Calculated properties

Calculations on p-type carriers in Ag$_{3}$BiS$_{3}$ (R3c) with HSE06+SOC yield a Seebeck coefficient S at T = 300 K and doping concentration 1e+18 cm⁻³ of 403 uV/K, a Seebeck coefficient S at T = 300 K and doping concentration 1e+19 cm⁻³ of 213 uV/K and a Seebeck coefficient S at T = 300 K and doping concentration 1e+20 cm⁻³ of 69 uV/K.
With r²SCAN+rVV10, we obtain for amorphous Ga15Sb13Te72 (remark: a learned potential made the glass) a density of 5.65 g/cm3.
Calculations on Hf3Fe (Cmcm) with MS0 yield a mean atomic volume of 19 Å^3/atom.
Calculations on MnNiRhZn (F$\bar{4}$3m) with r2SCAN yield a net magnetization of 1.1 μ_B/atom.
With HSE06, we obtain for Li2MgHfZrN4 (P21/m) a computed energy gap of 2.5 eV.
Calculations on La2PtZn3Ga4 (P-4m2) with r2SCAN yield an occupation n_5d per La atom of 2.3, a mean energy of the filled lanthanum 5d states measured from the Fermi level of -2.29 eV, an occupation n_4f per La atom of 0.2, a mean energy of the filled lanthanum 4f states measured from the Fermi level of -1.68 eV, an occupation n_5d per Pt atom of 9.0 and a mean energy of the filled platinum 5d states measured from the Fermi level of -3.30 eV.
Calculations on Ca$_{5}$Cu$_{2}$Ga (I4/mcm) with r2SCAN yield an optical absorption per unit volume of a small spherical particle in water between 400 and 700 nm of 41 μm²/μm³ and an optical absorption per unit volume of a small spherical particle in water between 700 and 1350 nm of 5.7 μm²/μm³.
With r²SCAN+rVV10, we obtain for the ZrW$_{2}$(111)/NdAlO$_{3}$(0001) interface, fit 3 (remark: this method failed a lab check: work of separation) a W$_{sep}$ of 2.40 J/m².
Calculations on the LiGa(110)/MgO(100) interface with r²SCAN+rVV10 yield a smallest cross-interface atomic separation of 1.94 angstrom and an interface dipole Δ of 1.14 eV.
Calculations on La$_{3}$MgIn$_{2}$ (P4/mmm) with r2SCAN yield a Fermi-level DOS projected onto La 5d orbitals (per eV per La atom) of 0.93, a Fermi-level DOS projected onto La 4f orbitals (per eV per La atom) of 0.094, a Fermi-level DOS projected onto In 5s orbitals (per eV per In atom) of 0.037 and a Fermi-level DOS projected onto In 5p orbitals (per eV per In atom) of 0.42.
Calculations on EuIr$_{4}$B$_{4}$ (P4$_{2}$/n) with r2SCAN yield a density of states at the Fermi energy of 0.63 per eV per atom.
With diffusion Monte Carlo on cohesion (with LDA's fixed nodes), we obtain for MgAl2SiN4 (I-42m) a DMC atomization energy per atom of 5.54 eV per atom.
With r2SCAN, we obtain for Sr$_{6}$ZnIn (I4/mmm) (remark: metallic, and in good metals electrons carry most of the heat) a B/G of 1.44, a longitudinal wave velocity of 3.19 km s⁻¹, a transverse speed of sound of 1.91 km s⁻¹, a Debye sound velocity v$_{D}$ of 2.12 km s⁻¹, a Debye temperature T$_{D}$ of 179 K and a theoretical minimum κ$_{L}$ of 0.32 W/m·K.
Calculations on AgPdCl2F4 (P-1) with r2SCAN yield a density of states at the Fermi energy of 0.26 per eV per atom.
Calculations on Ra3V2S8 (R-3m) with r²SCAN+rVV10 yield a ΔE(VB1–VB2) of 0.00 eV.
Calculations on CoRuNiAl (P4/mmm) (2/2 SL) with SevenNet-0 (machine-learned potential) yield a G$_{VRH}$ of 52.87 GPa, an E$_{Hill}$ of 145.5 GPa, a ν$_{H}$ of 0.376, an isotropic aggregate V$_{P}$ of 5.641 km s⁻¹, a polycrystalline transverse sound velocity of 2.518 km s⁻¹ and an elastic Debye temperature θ$_{D}$ of 367.1 K.
Calculations on Y$_{2}$Pd$_{3}$AgAl$_{4}$ (P$\bar{4}$m2) with r2SCAN yield a real part of the relative permittivity at 633 nm of -10 and an optical dielectric constant (imaginary part, 633 nm) of 8.3.
With r2SCAN, we obtain for the 193Ir Mössbauer spectrum of LaIr$_{2}$Ga$_{2}$ (P4/nmm) a ⟨δ⟩ relative to Ir metal of 0.52 mm/s.
Calculations on Sr$_{8}$Mo$_{6}$O$_{21}$ (R3) (NM calculation) with r2SCAN yield a formation enthalpy of -2.6 eV per atom.
Calculations on Ca6Pd2Al (Immm) with r2SCAN yield an occupation n_4d per Pd atom of 9.7, a mean energy of the filled palladium 4d states measured from the Fermi level of -3.05 eV, an occupation n_3p per Al atom of 3.3 and a mean energy of the filled aluminum 3p states measured from the Fermi level of -1.29 eV.
With HSE06, we obtain for CuPdP (F$\bar{4}$3m) a density of electronic states g(E) within roughly 0.2 eV on either side of the Fermi level of 0.396 states/eV per atom and an average electron speed at the Fermi level of 9.786 10⁵ m/s.
Calculations on Ac$_{3}$NiGa$_{2}$O$_{9}$ (P$\bar{3}$m1) with r²SCAN+U yield a resistivity–mean free path product along the worst axis of 234 ×10⁻¹⁶ Ω m² and a charge-current spin polarization P$_{j}$ of 100 %.
Calculations on the trigonal GeO$_{2}$(10$\bar{1}$0)/BiNbO$_{4}$(010) interface with r²SCAN+rVV10 yield a W$_{sep}$ of 0.877 J/m², a smallest cross-interface atomic separation of 1.76 angstrom and an interface dipole Δ of 1.86 eV.
Calculations on Rb$_{3}$TlCl$_{6}$ (P2$_{1}$/c) with r²SCAN+SOC yield a spin-orbit-induced spin splitting in the valence band of 0.00 meV, a VB spin-splitting coefficient α of 0.00 eV Å, a conduction-band spin splitting of 0.00 meV and a CB spin-splitting coefficient α of 0.00 eV Å.